DFT results

| Formula | Space group | Theory | Density of states at the Fermi level [per eV per atom] |
|---|---|---|---|
| Zn<sub>2</sub>RhNb | #216 | DFT (r2SCAN) | 0.067 |
| Rh<sub>2</sub>MnTi | #123 | DFT (r2SCAN) | 0.21 |